DFT results

Rb2USi4O12 in P-1, at 300 K by r2SCAN meta-GGA → lattice heat conductivity 0.77 W m-1 K-1, isotope-pure lattice thermal conductivity (LTC) 0.77 W m-1 K-1, lattice thermal conductivity at a grain size of 100 nm 0.76 W m-1 K-1, phononic thermal diffusivity 0.43 mm²/s, volumetric heat capacity at constant volume 1.80 MJ/(m³ K)
Hg3BeS4 in I-42m, at 300 K by r2SCAN meta-GGA → a-axis κph within one 100 nm crystallite 0.56 W m-1 K-1, lattice thermal conductivity along the b axis within a single 100 nm grain 0.56 W m-1 K-1, lattice thermal conductivity along the c axis within a single 100 nm grain 0.44 W m-1 K-1